Calculated properties

- YScFe2CGe2 [Cm]: r2SCAN density of states within about 0.2 eV of the Fermi energy 0.522 states/eV per atom
- BaLa2SnO6 [R3], on the lattice of SrLa2SnO6: HSEsol+SOC (remark: without LO-TO splitting) highest phonon wavenumber at q = 0 (without LO–TO splitting) 640 cm^-1
- Pd12Mg3Sb [No. 123]: r2SCAN plasma energy 3.56 eV, rms band velocity at the Fermi level 3.16 ×10⁵ m/s, resistivity–mean free path product (ρλ) 15.7 ×10⁻¹⁶ Ω m², lowest Drude plasma frequency 3.25 eV, maximum plasma frequency 3.70 eV, figure of merit ρλ along the optimal transport axis 14.2 ×10⁻¹⁶ Ω m²
- MoMgN2 [No. 160]: HSE06 calculated smallest valence-to-conduction band separation at the same k-point 2.51 eV
- W2InRbO8 [No. 164], holes: HSE06 + SOC S (300 K, doping 1e+18 cm⁻³) 764 μV K⁻¹, S (300 K, doping 1e+19 cm⁻³) 565 μV K⁻¹, S (300 K, doping 1e+20 cm⁻³) 367 μV K⁻¹, S (300 K, doping 1e+21 cm⁻³) 172 μV K⁻¹
- AlInO3 [No. 194], Cl_O center, 4f site at (1/3, 2/3, 0.09): HSE06 (+/0) defect level above the top of the valence band 4.01 eV, (+/0) defect level below the bottom of the conduction band 0.04 eV
- SrNa2TeI2 [No. 139]: r2SCAN+rVV10 crystallographic density Dx 4.11 g cm⁻³, decomposition energy (negative if stable) 28 meV per atom, cohesive energy (E_coh) 3.23 eV atom⁻¹
- PrAlO3 [R-3c]: rMS-RPBEl (remark: doubtful: the cell isn't fully relaxed) calculated VBM–CBM gap 0.00 eV
- Pd7Mg3P2 [No. 65]: r2SCAN lightness (L*) 83, a* (CIELAB colour) 0.00, yellowness (b*) 5, chroma C* 5
- PdRb3F5 [No. 127]: r2SCAN + SOC spin splitting ΔEVB 0.00 meV, valence-band spin-splitting coefficient α 0.00 eV Å, CB spin splitting 0.00 meV, conduction-band spin-splitting constant α 0.00 eV Å
- InPd4 [No. 74], using the Au4In cell parameters: PBEsol density of states within about 0.2 eV of the Fermi energy 0.916 states/eV per atom
- VIrCo [P63/mmc]: PBEsol formation energy per atom -0.40 eV atom⁻¹
- TaRu2Pd [P4/mmm]: r2SCAN (remark: metallic, and in good metals electrons carry most of the heat) bulk modulus divided by modulus of rigidity 1.88, longitudinal speed of sound 5.87 km s⁻¹, sound velocity vT (shear mode) 3.28 km s⁻¹, vm 3.65 km s⁻¹, T_Debye 444 K, theoretical minimum κL 1.2 W/m·K
- Ca2GeP2 [No. 14]: r2SCAN electric field gradient Vzz at Ge 13.5 ×10²¹ V/m², (Vxx − Vyy)/Vzz at the Ge site 0.45, Ge quadrupolar coupling constant CQ (absolute value) 63.7 MHz, highest zero-field quadrupole resonance frequency of the Ge nuclei 10.4 MHz
- YLi2PO [No. 123]: r2SCAN + SOC spin splitting ΔEVB 0.00 meV, valence-band spin-splitting coefficient α 0.00 eV Å, CB spin splitting 0.00 meV, conduction-band spin-splitting constant α 0.00 eV Å
- K2TeI2Br2 [No. 59]: PBEsol formation energy per atom -1.14 eV atom⁻¹
- As4Se3 [R-3m], at 1.5 GPa: r2SCAN+D3(BJ) lowest zone-center optical phonon frequency (negative if imaginary) 30.13 cm^-1
- Pr2(HPO3)3·H2O [P21/c], C on O's site, site 4e at 0.34 0.12 0.8, in equilibrium with the phases into which the crystal would decompose: r2SCAN with HSE06 band edges ΔEf(q = +4) with the Fermi energy at the VBM -5.16 eV, ΔEf(q = +3) with the Fermi energy at the VBM -2.57 eV, ΔEf(q = +1) with the Fermi energy at the VBM 1.10 eV, ΔEf(q = 0) with the Fermi energy at the VBM 4.19 eV, ΔEf(q = -1) with the Fermi energy at the VBM 9.28 eV, ΔEf(q = -2) with the Fermi energy at the VBM 13.42 eV
- Ti5Fe4Ir [P4/mmm]: r2SCAN + SOC anisotropy constant K 0.55 MJ/m³, MAE 0.12 meV per magnetic atom, spin magnetisation 0.16 T
- Co3Mo [No. 194], using the MoRh3 cell parameters: LDA net spin moment 0.24 μ_B/atom
- AuAgCs4Br2 [No. 139]: r2SCAN+rVV10 shifted to the HSE06 gap calculated onset–gap separation (E_onset − E_gap) 0.01 eV, energy at which direct absorption first reaches 10 per micrometre 2.74 eV, 589 nm absorption coefficient due to k-conserving transitions 7.0 per μm, η_max of an ideal 0.5 μm thick solar cell (direct transitions only) 25.4 %
- K2RbI3 [No. 164]: PBEsol (remark: without LO-TO splitting) highest phonon wavenumber at q = 0 (without LO–TO splitting) 127 cm^-1
- Sc2GeS5 [P21/c]: r2SCAN+rVV10 crystallographic density Dx 3.04 g cm⁻³, decomposition energy (negative if stable) 48 meV per atom, cohesive energy (E_coh) 4.97 eV atom⁻¹
- diiron carbide [No. 140]: r2SCAN density of states within about 0.2 eV of the Fermi energy 0.723 states/eV per atom, near-EF spin polarization -9.90 %, maximum local spin moment 2.375 Bohr magnetons